DFT results

DFT-r2SCAN gives Cr3GaN in P-4m2 a stiffness matrix element C11 of 244 GPa, a stiffness matrix element C12 of 64.4 GPa, a stiffness matrix element C13 of 66.5 GPa, a stiffness matrix element C33 of 271 GPa, a stiffness matrix element C44 of 56.0 GPa and a stiffness matrix element C66 of 51.5 GPa.

DFT-r2SCAN gives Sr4Pd5PtP6 in Immm a stiffness matrix element C44 of 51.1 GPa, a stiffness matrix element C55 of 57.3 GPa and a stiffness matrix element C66 of 39.8 GPa.